Formula; Symmetry; Method; Conventional cell volume (4 atoms) [Å³]; Volume per atom [Å³]
ZnSnO2; No. 99; vdW-DF; 76.74; 19.19